DFT results

NaIrSe2 (R-3m) was studied in GGA-PBEsol, where its E_form equals -0.6 eV atom⁻¹.
Within r²SCAN, Na₆H₅F (#12) is found to have an E_form of -0.7 eV atom⁻¹.
CeAgBr6 (P-1) was studied in r2SCAN+rVV10, where its total magnetic moment per atom equals 0.0 μB per atom.
Bi₂Sr₂S₅ (#164) was studied in HSE, where its theoretical VBM–CBM gap equals 1.8 eV.
Within SevenNet-l3i5 (machine-learned potential), IrKS₂ (#164) is found to have a shear modulus (VRH average) of 25.50 GPa, a Hill Young's modulus EH of 67.46 GPa, a C11 of 110.9 GPa, a C12 of 53.65 GPa, a C13 of 31.02 GPa and a C33 of 118.6 GPa.
Within r²SCAN, HoTe₃ (#63) is found to have an electrical resistivity along the a axis at 300 K of 21 μΩ-cm, a b-axis resistivity at 300 K of 4100 μΩ-cm and a c-axis resistivity at 300 K of 19 μΩ-cm.
Within r²SCAN, AuCuSc₂ (#225) is found to have a density of states at the Fermi level with spin-orbit coupling of 0.56 per eV per atom.
Fe₆₈Ni₁₂Mo₂Si₂B₁₆ glass was studied in r²SCAN (remark: a learned potential made the glass; this method failed its lab check), where its κ_lat at T = 300 K equals 0.88 W/mK.
Within r²SCAN, CuLi₂Cl₄ (#12) is found to have a hole effective mass at 16° from the c axis of 2.2 mₑ, a hole effective mass along the b axis of 4.5 mₑ and a hole eff. mass (16° from bc-plane normal) of 8.0 mₑ.
Within r²SCAN, Au₂SrBa₂ (#127) is found to have a Re(ε) at 633 nm of -8.7 and an imaginary permittivity ε″ at 633 nm of 9.6.
scheelite-type CaMoO4 (I41/a) (+3% biaxial strain in the (110) plane) was studied in GGA-PBEsol, where its softest optical mode frequency at q = 0 (negative if unstable) equals 97.87 1/cm, its average high-frequency dielectric constant equals 3.962 and its orientationally averaged refractive index in the long-wavelength limit equals 1.990. In the lab, unstrained CaMoO4 (powellite, tetragonal, I41/a) shows a refractive index of 1.974 (at 589 nm).
Within r2SCAN+rVV10 shifted to the HSE06 gap, VRb₂Se₂S (#12) is found to have a n∞ of 2.15, a high-frequency dielectric constant of 4.60, a refractive index at 589 nm of 2.36, a birefringence Δn at long wavelengths of 0.320, a birefringence at 589 nm of 0.523 and a direct-transition absorption onset at α = 1 × 10⁴ cm⁻¹ of 2.17 eV.